First-principles data

Task: estimate the SevenNet-0 (machine-learned potential) result for Ta2CO (P4/mmm) (remark: doubtful: the cell and its end members may not have kept one structure).
Answer: energy of mixing from TaC and TaO in the Fm-3m structure -75.16 meV/atom